1. GeMn5Po3 [P4/nmm]: r2SCAN+rVV10 net magnetic moment 0.00 μB/atom